Computed values

Task: estimate the r2SCAN result for Ca3N3V (Cmcm) (T/K = 300).
Answer: third-order force as a percentage of the second-order force for classical thermal displacements 15, percent of heat-carrying phonon scattering due to four-phonon processes 11 and coherence contribution to lattice thermal conductivity in percent 5

Task: estimate the r²SCAN+rVV10 result for Ba2Sn3S8 (C2/m) (at 300 K).
Answer: third-order force as a percentage of the second-order force for classical thermal displacements 19, percent of heat-carrying phonon scattering due to four-phonon processes 5 and coherence contribution to lattice thermal conductivity in percent 8

Q: What does r2SCAN give for AlCuMg14O16 (Pmmm) (T/K = 600)?
A: The third-order force as a percentage of the second-order force for classical thermal displacements is 19 and the percent of heat-carrying phonon scattering due to four-phonon processes is 17.

Q: What does r2SCAN give for ordered Ba0.25Sr0.75O (Cmmm) (T/K = 300)?
A: The third-order force as a percentage of the second-order force for classical thermal displacements is 16, the percent of heat-carrying phonon scattering due to four-phonon processes is 12 and the coherence contribution to lattice thermal conductivity in percent is 7.

Q: What does r2SCAN give for B2O5Th (C2/c) (T/K = 300)?
A: The third-order force as a percentage of the second-order force for classical thermal displacements is 13.

Q: What does r2SCAN give for Ce3GeNaS7 (P63) (T/K = 300)?
A: The third-order force as a percentage of the second-order force for classical thermal displacements is 18, the percent of heat-carrying phonon scattering due to four-phonon processes is 4 and the coherence contribution to lattice thermal conductivity in percent is 11.

Task: estimate the r2SCAN result for Ni3Sn (P63/mmc) (T/K = 300).
Answer: third-order force as a percentage of the second-order force for classical thermal displacements 17, percent of heat-carrying phonon scattering due to four-phonon processes 9 and coherence contribution to lattice thermal conductivity in percent 4

Task: estimate the r2SCAN result for B4Mn3 (Immm) (T/K = 600).
Answer: third-order force as a percentage of the second-order force for classical thermal displacements 20, percent of heat-carrying phonon scattering due to four-phonon processes 5 and coherence contribution to lattice thermal conductivity in percent 1

Q: What does r²SCAN+rVV10 give for CrMoS4 (P-6m2) (T/K = 600)?
A: The third-order force as a percentage of the second-order force for classical thermal displacements is 17, the percent of heat-carrying phonon scattering due to four-phonon processes is 6 and the coherence contribution to lattice thermal conductivity in percent is 0.00.

Q: What does r2SCAN give for Li3VO4 (Pnma) (at 600 K)?
A: The third-order force as a percentage of the second-order force for classical thermal displacements is 23, the percent of heat-carrying phonon scattering due to four-phonon processes is 14 and the coherence contribution to lattice thermal conductivity in percent is 15.

Q: What does r²SCAN+U give for B2Ba2MnO6 (R-3m) (T/K = 300)?
A: The third-order force as a percentage of the second-order force for classical thermal displacements is 14, the percent of heat-carrying phonon scattering due to four-phonon processes is 20 and the coherence contribution to lattice thermal conductivity in percent is 29.

Q: What does r2SCAN give for Al4BaO12Sb2 (I4/m) (T/K = 300)?
A: The third-order force as a percentage of the second-order force for classical thermal displacements is 11, the percent of heat-carrying phonon scattering due to four-phonon processes is 3 and the coherence contribution to lattice thermal conductivity in percent is 6.